Computed values

yttrium magnesium aluminum sulfide YMgAlS4 (Imma, #74)
functional: r²SCAN
average QTAIM atomic volume of Y: 13.9 Å³
average QTAIM atomic volume of Mg: 5.8 Å³
average QTAIM atomic volume of Al: 5.7 Å³
average QTAIM atomic volume of S: 31.2 Å³

Ca2MgPd4Ge3 (P-4m2)
functional: r²SCAN
average QTAIM atomic volume of Ca: 14.0 Å³
average QTAIM atomic volume of Mg: 6.4 Å³
average QTAIM atomic volume of Pd: 23.9 Å³
average QTAIM atomic volume of Ge: 20.1 Å³

niobium manganese germanide Nb9Mn4Ge (I4/mcm, #140)
functional: r²SCAN
average QTAIM atomic volume of Nb: 17.0 Å³
average QTAIM atomic volume of Mn: 15.0 Å³
average QTAIM atomic volume of Ge: 17.6 Å³

erbium cobalt phosphide ErCo3P2 (Pmmn, #59)
functional: r²SCAN
average QTAIM atomic volume of Er: 13.5 Å³
average QTAIM atomic volume of Co: 11.1 Å³
average QTAIM atomic volume of P: 14.8 Å³

intermetallic Mg2Ir3Ga2 (R-3m, #166)
functional: r²SCAN
average QTAIM atomic volume of Mg: 5.9 Å³
average QTAIM atomic volume of Ir: 24.2 Å³
average QTAIM atomic volume of Ga: 13.1 Å³

orthorhombic ScRuSi
functional: r²SCAN
average QTAIM atomic volume of Sc: 10.7 Å³
average QTAIM atomic volume of Ru: 21.3 Å³
average QTAIM atomic volume of Si: 15.8 Å³

monoclinic BaMo2TeO9
functional: r²SCAN
average QTAIM atomic volume of Ba: 23.8 Å³
average QTAIM atomic volume of Mo: 9.0 Å³
average QTAIM atomic volume of Te: 17.2 Å³
average QTAIM atomic volume of O: 14.0 Å³

La5O4(SeO3)2Cl3 (C2/m, #12)
functional: r²SCAN
average QTAIM atomic volume of La: 19.0 Å³
average QTAIM atomic volume of Se: 15.7 Å³
average QTAIM atomic volume of Cl: 33.4 Å³
average QTAIM atomic volume of O: 14.4 Å³

samarium nickel boride SmNi2B2 (C2/c, #15)
functional: r²SCAN
average QTAIM atomic volume of Sm: 17.0 Å³
average QTAIM atomic volume of Ni: 12.8 Å³
average QTAIM atomic volume of B: 9.6 Å³

intermetallic CrFeZn2 (P4mm, #99)
functional: r²SCAN
average QTAIM atomic volume of Cr: 12.7 Å³
average QTAIM atomic volume of Fe: 13.3 Å³
average QTAIM atomic volume of Zn: 13.7 Å³

intermetallic CaMgPd2In4 (Amm2, #38)
functional: r²SCAN
average QTAIM atomic volume of Ca: 14.2 Å³
average QTAIM atomic volume of Mg: 8.2 Å³
average QTAIM atomic volume of Pd: 25.4 Å³
average QTAIM atomic volume of In: 25.1 Å³

intermetallic La2Cu2Al (P4/mbm, #127)
functional: r²SCAN
average QTAIM atomic volume of La: 23.5 Å³
average QTAIM atomic volume of Cu: 21.0 Å³
average QTAIM atomic volume of Al: 27.0 Å³

intermetallic PrCuAl3 (I4mm, #107)
functional: r²SCAN
average QTAIM atomic volume of Pr: 21.5 Å³
average QTAIM atomic volume of Cu: 25.7 Å³
average QTAIM atomic volume of Al: 16.1 Å³

YPt2Sn (P21/m)
functional: r²SCAN
average QTAIM atomic volume of Y: 14.7 Å³
average QTAIM atomic volume of Pt: 23.9 Å³
average QTAIM atomic volume of Sn: 18.5 Å³

barium zinc niobium oxide Ba4ZnNb3O12 (Im-3m, #229)
functional: r²SCAN
average QTAIM atomic volume of Ba: 21.4 Å³
average QTAIM atomic volume of Zn: 8.9 Å³
average QTAIM atomic volume of Nb: 9.2 Å³
average QTAIM atomic volume of O: 12.8 Å³

intermetallic Mn2PdAu5 (Pbam, #55)
functional: r²SCAN
average QTAIM atomic volume of Mn: 11.1 Å³
average QTAIM atomic volume of Pd: 16.4 Å³
average QTAIM atomic volume of Au: 18.9 Å³

lanthanum nickel copper phosphide La2Ni4CuP3 (P-4m2, #115)
functional: r²SCAN
average QTAIM atomic volume of La: 19.2 Å³
average QTAIM atomic volume of Ni: 12.5 Å³
average QTAIM atomic volume of Cu: 12.8 Å³
average QTAIM atomic volume of P: 17.5 Å³

lanthanum magnesium chromium oxide La2MgCrO6 (P-1, #2)
functional: r²SCAN+U
average QTAIM atomic volume of La: 17.4 Å³
average QTAIM atomic volume of Mg: 4.3 Å³
average QTAIM atomic volume of Cr: 6.5 Å³
average QTAIM atomic volume of O: 12.0 Å³

Ba3Fe2MoO9 (P-3m1)
functional: r²SCAN+U
average QTAIM atomic volume of Ba: 20.8 Å³
average QTAIM atomic volume of Fe: 7.8 Å³
average QTAIM atomic volume of Mo: 8.3 Å³
average QTAIM atomic volume of O: 12.4 Å³

lanthanum titanium rhodium silicide La2TiRh4Si3 (P-4m2, #115)
functional: r²SCAN
average QTAIM atomic volume of La: 20.3 Å³
average QTAIM atomic volume of Ti: 11.0 Å³
average QTAIM atomic volume of Rh: 20.7 Å³
average QTAIM atomic volume of Si: 14.9 Å³

rubidium potassium gallium antimonide Rb2KGaSb2 (Ibam, #72)
functional: r²SCAN+rVV10
average QTAIM atomic volume of Rb: 34.0 Å³
average QTAIM atomic volume of K: 24.0 Å³
average QTAIM atomic volume of Ga: 20.5 Å³
average QTAIM atomic volume of Sb: 57.6 Å³

C22H24CoN4O8 (P-1, #2)
functional: r²SCAN+rVV10
average QTAIM atomic volume of N: 12.4 Å³
average QTAIM atomic volume of H: 4.7 Å³
average QTAIM atomic volume of Co: 9.3 Å³
average QTAIM atomic volume of C: 10.1 Å³
average QTAIM atomic volume of O: 17.1 Å³

potassium protactinium neptunium selenide K2Pa2NpSe6 (C2/m, #12)
functional: r²SCAN+rVV10
average QTAIM atomic volume of K: 22.2 Å³
average QTAIM atomic volume of Pa: 22.4 Å³
average QTAIM atomic volume of Np: 22.3 Å³
average QTAIM atomic volume of Se: 39.4 Å³

intermetallic TiNb3Mo (Cm, #8)
functional: r²SCAN
average QTAIM atomic volume of Ti: 11.6 Å³
average QTAIM atomic volume of Nb: 18.1 Å³
average QTAIM atomic volume of Mo: 20.3 Å³

MnAu6Ge (I4/mmm)
functional: r²SCAN
average QTAIM atomic volume of Mn: 11.2 Å³
average QTAIM atomic volume of Au: 19.0 Å³
average QTAIM atomic volume of Ge: 14.9 Å³

intermetallic Co3PtAl4 (P4/mmm, #123)
functional: r²SCAN
average QTAIM atomic volume of Co: 17.2 Å³
average QTAIM atomic volume of Pt: 25.8 Å³
average QTAIM atomic volume of Al: 5.2 Å³

tantalum iron silicide Ta2Fe3Si (P63/mmc, #194)
functional: r²SCAN
average QTAIM atomic volume of Ta: 14.4 Å³
average QTAIM atomic volume of Fe: 12.0 Å³
average QTAIM atomic volume of Si: 14.2 Å³

Ti5Pd3 (P4/mmm)
functional: r²SCAN
average QTAIM atomic volume of Ti: 12.4 Å³
average QTAIM atomic volume of Pd: 20.8 Å³

intermetallic ZrTiZn2 (P4/mmm, #123)
functional: r²SCAN
average QTAIM atomic volume of Zr: 16.8 Å³
average QTAIM atomic volume of Ti: 12.2 Å³
average QTAIM atomic volume of Zn: 19.0 Å³

C24H22N4O6 (P-1)
functional: r²SCAN+rVV10
average QTAIM atomic volume of C: 9.9 Å³
average QTAIM atomic volume of H: 4.7 Å³
average QTAIM atomic volume of O: 17.1 Å³
average QTAIM atomic volume of N: 13.2 Å³

intermetallic Y5ScPd6 (Immm, #71)
functional: r²SCAN
average QTAIM atomic volume of Y: 15.4 Å³
average QTAIM atomic volume of Sc: 11.5 Å³
average QTAIM atomic volume of Pd: 26.9 Å³

intermetallic Ni3Ir (C2/m, #12)
functional: r²SCAN
average QTAIM atomic volume of Ni: 10.3 Å³
average QTAIM atomic volume of Ir: 15.6 Å³